Simulation summary

Mo3WSe8 (space group Cm) was studied in r2SCAN+rVV10 (remark: doubtful: it includes the strain energy of another functional's geometry), where its total-energy difference E − E(ordered R3m) equals 0.095 meV/atom.